1. MgPdSn4 (I4/mcm): r2SCAN calculated electronic band gap 0.00 eV